Computed values

At the r²SCAN level, FrTe2O6 (R-3m) shows a splitting of the top two valence bands of 1.68 eV. At the r2SCAN+rVV10 level, P3Ra (C2/m, monoclinic) shows a splitting of the top two valence bands of 0.40 eV.